Simulation summary

1. K3PrY2Te6 [C2/m, No. 12]: DFT-HSE06 (remark: 4f levels left out) computed least direct gap 2.55 eV, computed band gap with spin-orbit coupling 1.65 eV, computed least direct gap with spin-orbit coupling 2.43 eV
2. orthorhombic CaCl2 [Pnnm, No. 58]: DFT-HSE06 computed least direct gap 7.03 eV; vs experimental value: band gap = 10.5 eV (single crystal, XPS and quantum yield)
3. CsNaMg2Sb2 [P4mm, No. 99]: DFT-HSE06 computed least direct gap 1.50 eV, computed band gap with spin-orbit coupling 1.21 eV, computed least direct gap with spin-orbit coupling 1.29 eV
4. ScVF7 [Cmcm, No. 63]: DFT-HSE06 computed least direct gap 3.66 eV
5. CoTa3(PO4)6 [P1, No. 1]: DFT-HSE06 computed least direct gap 3.34 eV, computed band gap with spin-orbit coupling 3.32 eV
6. C6H10CoN2O8 [C2/c, No. 15]: DFT-HSE06 computed least direct gap 3.65 eV
7. Ba2HgS5 [Pnma, No. 62]: r²SCAN0 computed least direct gap 3.60 eV
8. Hg3CrO4S2 [P21/c, No. 14]: DFT-r2SCAN computed least direct gap 2.55 eV, computed band gap with spin-orbit coupling 2.35 eV
9. BaLaIO6 [P312, No. 149]: DFT-r2SCAN computed least direct gap 2.80 eV, computed band gap with spin-orbit coupling 2.80 eV
10. K3ErSi2O7 [P63/mcm, No. 193]: DFT-HSE06 (remark: 4f levels left out) computed least direct gap 5.37 eV
11. Li3(N2H4)(BH4)3 [P21, No. 4]: DFT-r2SCAN computed least direct gap 6.61 eV
12. InBr3 [C2/m]: LAK computed least direct gap 3.21 eV
13. K3SbS4 [I-43m, No. 217]: DFT-HSE06 computed least direct gap 3.50 eV
14. 12R-Ba4ZrRu3O12: DFT-HSE06 computed least direct gap 1.37 eV
15. AgCrZrS4 [Imma, No. 74]: DFT-HSE06 computed least direct gap 1.41 eV
16. VI2Br [Amm2]: DFT-HSE06 computed least direct gap 1.81 eV, computed band gap with spin-orbit coupling 1.62 eV